When orthorhombic Cu3 La2 Pd4 in Cmce is calculated with r2SCAN meta-GGA, the r2SCAN electron-phonon resistivity at 300 K in the lowest-resistivity direction, including any SOC correction is 38.57 uOhm cm.

We ran r2SCAN meta-GGA on orthorhombic In11 La5 Ni6 in Cmmm and found that its r2SCAN electron-phonon resistivity at 300 K in the lowest-resistivity direction, including any SOC correction is 25.56 uOhm cm.

We ran r2SCAN meta-GGA on Co2Be9Al in P-4m2 (spin-orbit: if heavy) and found that its r2SCAN electron-phonon resistivity at 300 K in the lowest-resistivity direction, including any SOC correction is 16.53 uOhm cm, its ρ_max/ρ_min over directions (r2SCAN, SOC-corrected where applicable) is 1.19, its phonon-limited resistivity at 77 K from the Ziman formula (r2SCAN, including any spin-orbit correction) is 0.71 uOhm cm, its phonon-limited TCR at 300 K is 0.515 % per K, its τ_Drude (300 K, r2SCAN, SOC-corrected where applicable) is 22.2 fs and its ħω_p (r2SCAN, incl. any SOC correction) is 3.55 eV.